Crystal	Space group	Case	Method	Result
rock salt SnSe	-	-1.2% uniaxial strain along [110]	PBEsol	softest optical mode frequency at q = 0 (negative if unstable) 34.90 cm-1
BaZnO₂	P3₁21, trigonal	-3.6% uniaxial strain along [0001]	r²SCAN	softest optical mode frequency at q = 0 (negative if unstable) 80.22 cm-1; mean high-frequency relative permittivity 3.876; n∞ (orientational average) 1.969; Δn (ne − no) 0.004
TiMnSn₂O₈	Immm, orthorhombic	-	r²SCAN	softest optical mode frequency at q = 0 (negative if unstable) 100.5 cm-1
RbLi₂As	R3̄m, rhombohedral	-	PBEsol	softest optical mode frequency at q = 0 (negative if unstable) 44.56 cm-1; mean κ_lat (T = 300 K) 1.875 W/m-K; κL perpendicular to c at 300 K 2.462 W/m-K; c-axis lattice thermal conductivity at 300 K 0.703 W/m-K; orientation-averaged phonon thermal conductivity at 300 K for isotopically pure material 1.903 W/m-K
monoclinic Nb₆C₅	-	-	PBEsol	softest optical mode frequency at q = 0 (negative if unstable) 174.6 cm-1
PbCuAgGeS₃Se	P1, triclinic	-	HSE06	softest optical mode frequency at q = 0 (negative if unstable) 13.17 cm-1
Pb₄SSe₂Te	P2/m, monoclinic	-0.8% biaxial strain in the (001) plane	r²SCAN	softest optical mode frequency at q = 0 (negative if unstable) -51.53 cm-1
MgCdZnS₃	R3m, rhombohedral	+1% uniaxial strain along [11-20]	PBEsol	softest optical mode frequency at q = 0 (negative if unstable) 43.55 cm-1; mean high-frequency relative permittivity 5.422; n∞ (orientational average) 2.329
Mg₂LiAlSe₄	Cm, monoclinic	-	PBEsol	softest optical mode frequency at q = 0 (negative if unstable) 45.96 cm-1; mean high-frequency relative permittivity 4.982; n∞ (orientational average) 2.232
GaAl₃N₄	C2/m, monoclinic	at 4 GPa	PBEsol	softest optical mode frequency at q = 0 (negative if unstable) 199.0 cm-1; mean κ_lat (T = 300 K) 28.15 W/m-K; orientation-averaged phonon thermal conductivity at 300 K for isotopically pure material 28.36 W/m-K
NbSi₂	Cmcm, orthorhombic	-	PET-OMAD-S (machine-learned potential)	softest optical mode frequency at q = 0 (negative if unstable) 120.1 cm-1
K2GaAlO4	I-4	-	r²SCAN	softest optical mode frequency at q = 0 (negative if unstable) 102.9 cm-1
CaPtGe	Imm2	at 3 GPa	r²SCAN	softest optical mode frequency at q = 0 (negative if unstable) 79.91 cm-1
PdNO₂F₆	Cmmm, orthorhombic	at 1.5 GPa	r2SCAN+D3(BJ)	softest optical mode frequency at q = 0 (negative if unstable) -31.64 cm-1
cubic BAs	-	+1.6% uniaxial strain along [110]	PBEsol	softest optical mode frequency at q = 0 (negative if unstable) 674.2 cm-1
W₃S₈O	Cmmm, orthorhombic	at 4 GPa	PBEsol	softest optical mode frequency at q = 0 (negative if unstable) -429.2 cm-1